DFT results

Within r2SCAN+rVV10, GeHSe (Immm, #71) is found to have a unit cell volume (Z = 4) of 252.7 Å³.

Within SevenNet-l3i5 (machine-learned potential), Cs2Na3AgF6 (C2) is found to have a cell volume of 451.7 Å³, a number of atoms in the cell of 24 and a volume per atom of 18.82 Å³.

ZnMgAsO4F (C2/c, #15) was studied in HSE, where its volume of the unit cell (32 atoms) equals 364.5 Å³.

B1 NiC was studied in GGA-PBE, where its unit cell volume (8 atoms) equals 67.32 Å³.

Within r²SCAN, barium tetragermanate-type BaSi4O9 (P321, #150) is found to have a cell volume V (Z = 3) of 493.1 Å³ and a volume per atom of 11.74 Å³.

Within MACE-MPA-0 (machine-learned potential), HfTiZr2O8 (I-42m) is found to have a cell volume of 273.4 Å³ and a number of formula units Z of 2.

Within r2SCAN+D3(BJ), MnCoO4 (C2/m) is found to have a volume of the conventional unit cell of 123.1 Å³ and a number of formula units Z of 2.

Within PBE+D3(BJ), GeSSe (P3m1, #156) is found to have a conventional cell volume of 62.33 Å³ and a number of atoms in the cell of 3.

TaMoN (P4/nmm, #129) was studied in GGA-PBEsol, where its unit cell volume (6 atoms) equals 72.84 Å³.

Ir2Pt2Ni3Al7 (P4/mmm, #123) was studied in r²SCAN, where its unit cell volume (Z = 1) equals 182.1 Å³.

Ni2Ge (P63/mmc, #194) was studied in GGA-PBEsol, where its volume of the unit cell equals 68.58 Å³, its number of atoms in the cell equals 6 and its volume per atom equals 11.43 Å³.

Within r²SCAN, Zn2InO2(BO3) (Pbam) is found to have a unit-cell volume of 379.8 Å³ and a number of formula units Z of 4.

Within DFT-LDA, B2NSb (P-6m2) is found to have a unit cell volume (Z = 1) of 59.56 Å³.

HfTa3Ge4Sb3Te (P4mm) was studied in r²SCAN, where its unit-cell volume equals 235.6 Å³ and its number of formula units Z equals 1.

Within r²SCAN, Zn2Ga2S5 (P1, #1) is found to have a unit cell volume of 558.6 Å³ and a number of formula units Z of 3.

pyrite-type PtSb2 (Pa-3) was studied in PET-MAD-S 1.6 (machine-learned potential), where its volume of the unit cell (Z = 4) equals 276.7 Å³ and its volume per atom equals 23.06 Å³.

NaAlSbH (P63mc, #186) was studied in CAM-B3LYP, where its cell volume equals 179.5 Å³ and its number of formula units Z equals 2.

Within GGA-PBEsol, SrSbNO2 (Ima2, #46) is found to have a volume of the unit cell of 263.2 Å³, a number of formula units Z of 4 and a volume per atom of 13.16 Å³.

Within PET-OMAD-S (machine-learned potential), 15R-SiC (R3m, #160) is found to have a cell volume V (hexagonal axes, Z = 15) of 310.5 Å³.

Within HISS, TaNb3S8 (Immm) (remark: doubtful: the cells may differ in a second way, such as a distortion that only some of them made, so their differences needn't come from the stated change) is found to have a unit cell volume of 484.5 Å³ and a number of atoms in the cell of 24.

Within GGA-PBEsol, MoAu (Pmmn, #59) is found to have a conventional cell volume of 64.70 Å³ and a number of atoms in the cell of 4.

Li5Al3Si2P2 (I-4m2, #119) was studied in HSE, where its unit cell volume equals 1595 Å³, its number of atoms in the cell equals 96 and its volume per atom equals 16.61 Å³.

rhombohedral perovskite BiAlO3 was studied in PET-OMAD-S (machine-learned potential), where its unit cell volume (hexagonal axes, 30 atoms) equals 330.6 Å³.

Within GGA-PBEsol, CuGaGe (F-43m) is found to have a volume of the unit cell (12 atoms) of 193.9 Å³ and a volume per atom of 16.15 Å³.

Within PET-OMat-S (machine-learned potential), Sn2SeTe (R-3m, #166) is found to have a unit cell volume (hexagonal axes) of 724.8 Å³ and a number of formula units Z of 6.

Hf2Cd (I4/mmm, #139) was studied in GGA-PBE, where its cell volume equals 131.8 Å³ and its number of formula units Z equals 2.

Within HSE, monoclinic ScOF (P21/c) is found to have a unit cell volume (12 atoms) of 137.5 Å³.

Within MACE-MPA-0 (machine-learned potential), AuTe2I (Pmma) is found to have a unit cell volume of 272.9 Å³, a number of formula units Z of 2 and a volume per atom of 34.11 Å³.

Fr4TlIBr4 (P4mm, #99) was studied in r2SCAN+rVV10, where its unit-cell volume (Z = 2) equals 801.4 Å³ and its volume per atom equals 40.07 Å³.

Within r²SCAN, InAl3Sb2As2 (P1, #1) is found to have a unit cell volume of 437.4 Å³ and a number of formula units Z of 2.

half-Heusler TiNiGe (F-43m) was studied in GGA-PBEsol, where its conventional cell volume equals 174.8 Å³ and its number of formula units Z equals 4.

GaSF (P3m1, #156) was studied in rVV10, where its cell volume equals 58.97 Å³, its number of formula units Z equals 1 and its volume per atom equals 19.66 Å³.